Simulation summary

When chalcopyrite zinc tin nitride (temperature: 600 K) is calculated with r2SCAN, the frequency at 50% cumulative lattice thermal conductivity is 74 cm-1 and the frequency at 90% cumulative lattice thermal conductivity is 169 cm-1.
We ran r2SCAN on SnGeSi₂ (space group I-42d) (temperature: 300 K) and found that its frequency at 50% cumulative lattice thermal conductivity is 55 cm-1 and its frequency at 90% cumulative lattice thermal conductivity is 111 cm-1.
We ran r2SCAN on OsSbTe (space group P2₁/c) (temperature: 300 K) and found that its frequency at 50% cumulative lattice thermal conductivity is 71 cm-1 and its frequency at 90% cumulative lattice thermal conductivity is 135 cm-1.
We ran r2SCAN on calcium scandium oxide (space group Fd-3m) (temperature: 300 K) and found that its frequency at 50% cumulative lattice thermal conductivity is 84 cm-1 and its frequency at 90% cumulative lattice thermal conductivity is 239 cm-1.